Computed values

According to r²SCAN, La₃RhPd₂In₂Sn in Amm2 has a mean interband ε2 from 800 to 2500 nm of 32.

According to r²SCAN, LaMgFeAl₂ in P4/mmm has a mean interband ε2 from 800 to 2500 nm of 19.

At the r²SCAN level, Zr₃Zn₄Sn₂ in C2/m shows a mean interband ε2 from 800 to 2500 nm of 33.

According to r²SCAN, YMgSn in I4/mmm has a mean interband ε2 from 800 to 2500 nm of 22.

At the r²SCAN level, CoPd6Au in P4/mmm shows a mean interband ε2 from 800 to 2500 nm of 43.